Computed values

When ZnZrS2Cl2 [P-3m1] is calculated with r²SCAN+D4, the crystallographic density Dx is 3.60 g/cm3 and the formation energy ΔEcp relative to the most competing phases is 93 meV/atom.
When NaBe₁₃ [Fm3̄c, #226] is calculated with r2SCAN, the crystallographic density Dx is 1.75 g/cm3, the formation energy ΔEcp relative to the most competing phases is 37 meV/atom, the cohesive energy (E_coh) is 3.57 eV per atom and the DOS(EF) is 0.09 per eV per atom.
When Ra₃CoScO₆ [I4mm, #107] is calculated with r2SCAN, the crystallographic density Dx is 7.69 g/cm3 and the cohesive energy (E_coh) is 5.35 eV per atom.
We ran r²SCAN+rVV10 on ZnGaAsTe [Pmm2] and found that its crystallographic density Dx is 5.57 g/cm3, its formation energy ΔEcp relative to the most competing phases is 34 meV/atom and its cohesive energy (E_coh) is 3.02 eV per atom.
We ran r²SCAN+rVV10 on Au₂BiP₂ [C2/m, #12] and found that its crystallographic density Dx is 10.05 g/cm3 and its cohesive energy (E_coh) is 3.54 eV per atom.
When LaYS₄ [Aea2, #41] is calculated with r²SCAN+rVV10, the crystallographic density Dx is 4.69 g/cm3, the cohesive energy (E_coh) is 5.49 eV per atom and the DOS(EF) is 0.04 per eV per atom.
When Bi₂NiFeO₆ [Pc, #7] is calculated with r²SCAN+U, the crystallographic density Dx is 8.61 g/cm3.
We ran r²SCAN+U+rVV10 on Tl3FeCl5 [Cmcm] and found that its crystallographic density Dx is 5.99 g/cm3.